Calculations on wurtz-stannite AgCd2GaSe4 with HSE06+D3 yield a magnetic moment of 0.0 Bohr magnetons per atom.
Calculations on tetragonal CaGa4 in I4/mmm with r²SCAN yield a CIELAB chroma of 2, a CIELAB L* of 82, a CIELAB yellow-blue coordinate b* of -2, a lowest principal plasma energy of 2.93 eV, a Q_LSP (−ε′/ε″) at 633 nm of 0.00 and a reflectivity at 633 nm of 58 %.